{"formula": "ZrMn2", "sg": "Fd-3m", "xc": "PBEsol+DMFT", "electronic specific-heat coefficient γ [mJ/(mol K²)]": 40.38}
{"formula": "Ta2NbW3", "sg": "R-3m", "xc": "PBEsol+DMFT", "electronic specific-heat coefficient γ [mJ/(mol K²)]": 7.590}
{"formula": "VMnFe4Si2", "sg": "R-3m", "xc": "r²SCAN", "E above hull [meV atom⁻¹]": 41, "atomization energy per atom [eV atom⁻¹]": 4.76, "density of states at the Fermi level [per eV per atom]": 0.33, "unrenormalized Sommerfeld coefficient γ0 [mJ/(mol K²)]": 6.24, "theoretical density [g/cm3]": 7.40}
{"formula": "Sc2Rh6B", "sg": "Fm-3m", "xc": "PBEsol+DMFT", "electronic specific-heat coefficient γ [mJ/(mol K²)]": 15.687}
{"formula": "Y4PtAu3", "sg": "Pmm2", "xc": "r²SCAN", "E above hull [meV atom⁻¹]": 1, "atomization energy per atom [eV atom⁻¹]": 5.11, "density of states at the Fermi level [per eV per atom]": 0.65, "unrenormalized Sommerfeld coefficient γ0 [mJ/(mol K²)]": 12.24, "theoretical density [g/cm3]": 10.13, "formation energy per atom including spin-orbit coupling [eV atom⁻¹]": -1.081}
{"formula": "CdBeS2", "sg": "Pna2_1", "xc": "r²SCAN", "Cv (T = 50 K) [J/(mol K)]": 20.0, "Cv (T = 100 K) [J/(mol K)]": 41.6, "Cv (T = 200 K) [J/(mol K)]": 70.8, "Cv (T = 298 K) [J/(mol K)]": 83.6, "Cv (T = 600 K) [J/(mol K)]": 95.2, "Cv (T = 1000 K) [J/(mol K)]": 98.0}
{"formula": "YbNb3O6", "sg": "P6_322", "xc": "r²SCAN", "E above hull [meV atom⁻¹]": 0.0, "atomization energy per atom [eV atom⁻¹]": 6.75, "density of states at the Fermi level [per eV per atom]": 0.51, "unrenormalized Sommerfeld coefficient γ0 [mJ/(mol K²)]": 12.1, "theoretical density [g/cm3]": 7.10, "formation energy per atom including spin-orbit coupling [eV atom⁻¹]": -2.919}
{"formula": "Hf4In3C2", "sg": "P-6m2", "xc": "r2SCAN, quasi-harmonic to first order, at constant pressure, with the electrons' part, if any", "r2SCAN isobaric heat capacity at 300 K [J/(mol K)]": 199.8}
{"formula": "CaPd2Ag4", "sg": "I4/mmm", "xc": "r²SCAN", "E above hull [meV atom⁻¹]": 71, "atomization energy per atom [eV atom⁻¹]": 3.35, "density of states at the Fermi level [per eV per atom]": 0.31, "unrenormalized Sommerfeld coefficient γ0 [mJ/(mol K²)]": 5.04, "theoretical density [g/cm3]": 8.78}
{"formula": "Y5Cr2C7", "sg": "Cmmm", "xc": "r²SCAN", "E above hull [meV atom⁻¹]": 50, "atomization energy per atom [eV atom⁻¹]": 6.14, "density of states at the Fermi level [per eV per atom]": 0.29, "unrenormalized Sommerfeld coefficient γ0 [mJ/(mol K²)]": 9.5, "theoretical density [g/cm3]": 5.31}
{"formula": "Co2In3", "sg": "C2/m", "xc": "r²SCAN", "E above hull [meV atom⁻¹]": 86, "atomization energy per atom [eV atom⁻¹]": 3.25, "density of states at the Fermi level [per eV per atom]": 0.33, "unrenormalized Sommerfeld coefficient γ0 [mJ/(mol K²)]": 3.90, "theoretical density [g/cm3]": 8.38}
{"formula": "CaAg2Te2", "sg": "P-3m1", "xc": "GGA-PBEsol", "lowest zone-center optical phonon frequency (negative if imaginary) [cm^-1]": 42.41, "average linear thermal expansion coefficient at 300 K [10⁻⁶/K]": 19.04, "α⊥c(300 K) [10⁻⁶/K]": 27.47, "average Grüneisen parameter at 300 K": 1.869, "Cp at 300 K [J/(mol K)]": 125.85, "entropy S at T = 298.15 K [J/(mol K)]": 238.05}